AFQMC run on CaF2 in Fm-3m finished: unit-cell volume = 161.8 Å³, number of formula units Z = 4
PBEsol run on Cs2TlBiF6 (cesium thallium bismuth fluoride) in Fm-3m, No. 225 finished: unit-cell volume (Z = 4) = 946.4 Å³, volume per atom = 23.66 Å³
GFN1-xTB (tight binding) run on ScGa3O6 (scandium gallium oxide) in R3, No. 146 finished: unit-cell volume (hexagonal axes, Z = 3) = 302.3 Å³
HSE06 run on Ti3CoIr2Al6 intermetallic in Cmmm, No. 65 finished: unit-cell volume (24 atoms) = 346.2 Å³
r²SCAN+rVV10 run on V2Mn3Al intermetallic in P4/mmm, No. 123 (remark: doubtful) finished: unit-cell volume = 81.73 Å³, number of formula units Z = 1
PET-OMAD-S (machine-learned potential) run on Ba2AuP (barium gold phosphide) in Fm-3m, No. 225 finished: unit-cell volume = 466.4 Å³, number of formula units Z = 4, volume per atom = 29.15 Å³
HSE12s run on TiAl3-type Pd3In in I4/mmm, No. 139 finished: unit-cell volume (8 atoms) = 127.8 Å³
r2SCAN run on Ag3In2BiO6 (silver indium bismuth oxide) in C2/m, No. 12 finished: unit-cell volume (Z = 2) = 380.3 Å³, volume per atom = 15.84 Å³
PBEsol run on Ba5ZnIn2 intermetallic in Pbam, No. 55 finished: unit-cell volume = 620.1 Å³, number of formula units Z = 2
PET-OMAD-S (machine-learned potential) run on lithium metaborate (LiBO2) in I-42d, No. 122 finished: unit-cell volume = 114.5 Å³, number of formula units Z = 4
MACE-MPA-0 (machine-learned potential) run on InAl2BN4 in Cm, No. 8 finished: unit-cell volume (Z = 2) = 172.0 Å³
r²SCAN+SOC run on Zr4CN3 in P-3m1, No. 164 finished: unit-cell volume (Z = 1) = 98.55 Å³